Calculated properties

| Formula | Space group | Case | Theory | Result |
|---|---|---|---|---|
| Sr₂Ag₄Zn₃Ga | P4̄m2 | - | r²SCAN | resistivity times mean free path along worst axis 25.4 ×10⁻¹⁶ Ω m² |
| AgAuGa4 | P4/mmm | - | r²SCAN | absorption of a small sphere in water (400 to 700 nm) 7.5 μm²/μm³; absorption of a small sphere in water (700 to 1350 nm) 4.0 μm²/μm³ |
| HfRuRhIn | P-43m | -1.5% biaxial strain in the (111) plane | GGA-PBEsol | energy relative to the unstrained cell 9.451 meV/atom; mean in-plane stress, positive in tension -6.173 GPa |
| CuAg₄Au₄ | I4/mmm | - | r²SCAN | unscreened plasma energy of free electrons 8.00 eV; plasmonic quality −ε1/ε2 at 633 nm 5.3; sunlight absorbed by an opaque piece 17 %; daylight through a 10 nm film 57 %; width of hyperbolic range 0.00 eV; mean interband ε2 from 800 to 2500 nm 20 |